Calculated properties

Cu2Au4GaSb [R-3m, No. 166] / DFT (r2SCAN) / size of the Ga NMR quadrupolar coupling CQ 8.18 MHz / max. NQR freq. (Ga) 4.09 MHz / Vzz at the Sb nucleus 18.8 ×10²¹ V/m² / ηQ(Sb) 0.00 / size of the Sb NMR quadrupolar coupling CQ 247 MHz / max. NQR freq. (Sb) 74.2 MHz
YBiV2O8 [I-4m2, No. 119], electrons in the conduction band / r²SCAN with spin–orbit coupling / thermopower at 900 K for a doping level of 1e+18 cm⁻³ -789 uV/K / thermopower at 900 K for a doping level of 1e+19 cm⁻³ -591 uV/K / thermopower at 900 K for a doping level of 1e+20 cm⁻³ -392 uV/K / thermopower at 900 K for a doping level of 1e+21 cm⁻³ -193 uV/K
LaMg2Pd2 [I4/mmm, No. 139] / DFT (r2SCAN) / volume 21 Å³ per atom
Fr2NaDyI6 [Fm-3m, No. 225] / r²SCAN+rVV10 (remark: 4f levels left out) / formation energy relative to the convex hull 3 meV/atom / crystal density 5.19 g cm⁻³ / heat of formation with spin-orbit effects included -1.650 eV per atom
I41/amd MoB(001) on Pmmn CuTe(001) / r²SCAN+rVV10 / work of separation 1.03 J/m² / minimum distance across the interface d_min 2.83 Å / V_CPD -0.0220 eV
alpha-quartz GeO2 [P3121], Hf on Ge's site next to Y on Ge's site / hybrid DFT (HSE06) (remark: Hf_Ge–Y_Ge(-1) is lower with its parts further apart; Y_Ge can rearrange into a lower defect) / binding energy (energy cost of separating the pair) for Fermi energy at mid-gap -0.23 eV / binding energy (energy cost of separating the pair) for Fermi energy at the conduction band edge -0.23 eV
Ta5Re [P4/mmm, No. 123] / HSEsol (remark: without LO-TO splitting) / ω_max(Γ) 198 cm⁻¹
bixbyite indium(III) oxide [Ia-3, No. 206], F_O-V_In / DFT (r2SCAN) / lowest obtained energy ΔE_min at 3.83 Å defect spacing and charge -2, measured from the closest-pair configuration 0.82 eV / lowest obtained energy ΔE_min at 4.03 Å defect spacing and charge -2, measured from the closest-pair configuration 0.91 eV / lowest obtained energy ΔE_min at 4.28 Å defect spacing and charge -2, measured from the closest-pair configuration 0.89 eV / lowest obtained energy ΔE_min at 4.3 Å defect spacing and charge -2, measured from the closest-pair configuration 0.92 eV / lowest obtained energy ΔE_min at 4.31 Å defect spacing and charge -2, measured from the closest-pair configuration 0.76 eV / lowest obtained energy ΔE_min at 4.34 Å defect spacing and charge -2, measured from the closest-pair configuration 0.80 eV
Ce3CrN6 [Cmc21, No. 36] / hybrid DFT (HSE06) / computed Eg 2.4 eV
SrRuTeO6 [P312, No. 149], at 600 K / DFT (r2SCAN) / lattice thermal conductivity along the a axis within a single 100 nm grain 2.6 W/(m K) / b-axis κph within one 100 nm crystallite 2.6 W/(m K) / lattice thermal conductivity along the c axis within a single 100 nm grain 1.3 W/(m K)
Rb2NaEuCl6 [Fm-3m] / r²SCAN+rVV10 / magnetization M 0.6 μB per atom
SiTeS [P21/c, No. 14] / an optimally tuned hybrid (PBE-based, with a spin-orbit correction) / computed difference between the minimum direct gap and the fundamental gap with the optimally tuned hybrid functional 0.09 eV
Y3CuSiS7 [P63], Mg on Cu's site / hybrid DFT (HSE06) (remark: further charges may be stable) / (0/1+) CTL above the VBM 2.71 eV / (0/1+) CTL below the CBM 0.04 eV
SrCa8Sb6 [R-3] / HSE06 with spin–orbit coupling / intrinsic carrier density at 900 K 1.1e+16 cm^-3
GaN (gallium(III) nitride), Li_Ga-P_N / hybrid DFT (HSE06) (remark: Li_Ga–P_N(+4) can rearrange into a lower defect; Li_Ga–P_N(+4) has rearranged away from the named sites; Li_Ga–P_N can rearrange into a lower defect) / binding energy (energy cost of separating the pair) for Fermi energy at the valence band edge 4.45 eV
TaRhPtMn [I-4m2, No. 119] / DFT (r2SCAN) / magnetization M 0.0 μB per atom
Ta5Ga3B [P63/mcm, No. 193] / DFT (r2SCAN) / ratio of the second-largest to the largest principal plasma energy 0.75 / integrated solar absorptance A_sol of an optically flat surface 46 % / visible light transmittance of a film 10 nm thick 19 % / LSPR quality factor −ε′/ε″ (λ = 300 nm) 0.00 / spectral reflectance at 300 nm 44 % / 300 nm reflectivity contrast between light polarizations 2 points
TiV3 [Cmcm, No. 63] / HSEsol / DOS within ~0.2 eV of EF 1.082 states/eV per atom
Mg8Zn2Ga3 [Cmmm] / DFT (r2SCAN) / Vzz at the Zn nucleus 2.59 ×10²¹ V/m² / ηQ(Zn) 0.10 / size of the Zn NMR quadrupolar coupling CQ 7.64 MHz / max. NQR freq. (Zn) 2.29 MHz
BaMgCdBi2 [P3m1, No. 156] / r²SCAN+rVV10 / splitting of the top two valence bands 0.00 eV
LaHfPt [P4/nmm, No. 129] / DFT (r2SCAN) / ηQ(La) 0.00 / ηQ(Hf) 0.00
CoNi2Pt8 [C2/m, No. 12] / DFT (r2SCAN) / plasma energy ħω_p 3.93 eV / Fermi velocity vF (rms) 2.98 ×10⁵ m/s / λ × ρ0 11.4 ×10⁻¹⁶ Ω m² / lowest Drude plasma frequency 3.51 eV / maximum Drude plasma frequency 4.19 eV / resistivity–mean free path product along the best axis 9.05 ×10⁻¹⁶ Ω m²
BaNi2(AsO4)2 [R-3, No. 148], at 300 K / r²SCAN+U / lattice thermal conductivity κL 3.6 W/(m K) / phonon thermal conductivity of the isotopically pure crystal 3.7 W/(m K) / polycrystalline lattice thermal conductivity (100 nm grain size) 2.8 W/(m K) / lattice heat diffusivity 1.5 mm²/s / volumetric specific heat at constant volume 2.39 MJ/(m³ K) / anharmonic linewidth/frequency (heat-capacity-weighted, %) 2.1
Rh4ZnGe2 [P4/mmm, No. 123] / r²SCAN+D3(BJ)-ATM / DOS within ~0.4 eV of EF 0.335 states/eV per atom